Computed values

Calculations on Cs2Ag4CdFe6F26 (R-3m) with r2SCAN yield a unit cell volume (hexagonal axes, 117 atoms) of 1806 Å³. Calculations on AlGaInSb3 (P3m1) with PET-OMat-S (machine-learned potential) yield a cell volume V (6 atoms) of 193.4 Å³. Calculations on Zn3TeSe2O4 (P21/c) with r2SCAN+rVV10 yield a cell volume of 650.4 Å³ and a number of formula units Z of 4. Calculations on Pb3Zn2S2Te3 (Imm2) with LDA yield a cell volume (20 atoms) of 634.6 Å³. With PET-MAD-S 1.6 (machine-learned potential), we obtain for Cs3FrH4O4 (Cm) a unit cell volume (Z = 2) of 452.5 Å³. With HSE06, we obtain for strontium orthoplumbate (P21/c) a cell volume of 480.3 Å³, a number of atoms in the cell of 28 and a volume per atom of 17.15 Å³. Calculations on AgRu5Y6 (Immm) with PET-MAD-S 1.6 (machine-learned potential) yield a unit cell volume (Z = 2) of 479.5 Å³ and a volume per atom of 19.98 Å³. Calculations on rubidium hydroxide (Ima2) with r2SCAN yield a unit cell volume (24 atoms) of 357.8 Å³. With PBE, we obtain for MnRb7P4 (Pmn21) a unit cell volume (24 atoms) of 834.0 Å³. With r2SCANh, we obtain for Be4SbAsN6 (Cm) a unit-cell volume of 218.6 Å³ and a number of formula units Z of 2. With PET-OMat-S (machine-learned potential), we obtain for cadmium selenite (Pnma) a volume of the conventional unit cell (Z = 4) of 245.6 Å³ and a volume per atom of 12.28 Å³. With r2SCAN+U, we obtain for CuCrTiO4 (P4122) a cell volume V of 296.2 Å³ and a number of formula units Z of 4. With PET-OMAD-S (machine-learned potential), we obtain for AlIn3As4 (Pmm2) a volume of the conventional unit cell (8 atoms) of 214.3 Å³. Calculations on SnBa5S6 (C2/m) with PBEsol yield a unit cell volume of 730.8 Å³ and a number of atoms in the cell of 24. With r2SCAN, we obtain for La2Mn3Cu9As7 (P-6) a unit-cell volume of 342.1 Å³ and a number of atoms in the cell of 21. Calculations on manganese aluminum (Pm-3m) with CHGNet 0.3.0 (machine-learned potential) yield a volume of the unit cell (2 atoms) of 25.81 Å³ and a volume per atom of 12.90 Å³.